{"compound": "potassium copper indium selenide (K3CuIn4Se8)", "space_group": "No. 4", "method": "a switching path (energies and Berry phases in r²SCAN+rVV10)", "intrinsic ferroelectric switching field E_sw [MV/cm]": 35.1}